Q: What does LDA give for cubic Zr2MoPd (Fm-3m)?
A: The Poisson's ratio (Hill average) is 0.328, the longitudinal speed of sound in a polycrystal is 5.397 km/s, the transverse speed of sound in a polycrystal is 2.729 km/s and the elastic Debye temperature is 351.1 K.

Task: estimate the r2SCAN result for half-Heusler TaPtGa.
Answer: Poisson's ratio (Hill average) 0.323, longitudinal speed of sound in a polycrystal 4.688 km/s, transverse speed of sound in a polycrystal 2.397 km/s and elastic Debye temperature 304.0 K